First-principles data

formula & space group & theory & result \\
\hline
BiCdSe2Br & Pnma, #62 & r2SCAN+rVV10 & cell volume 541.2 Å³; number of atoms in the cell 20; volume per atom 27.06 Å³ \\
Sc3Sn & P63/mmc, #194 & PET-OMat-S (machine-learned potential) & volume of the unit cell 183.6 Å³; number of atoms in the cell 8; volume per atom 22.95 Å³ \\
LuNiP & F-43m & DFT-PBEsol & unit cell volume (12 atoms) 194.3 Å³ \\
triclinic rubidium niobate & - & DFT-r2SCAN & cell volume 349.4 Å³; number of atoms in the cell 20; volume per atom 17.47 Å³ \\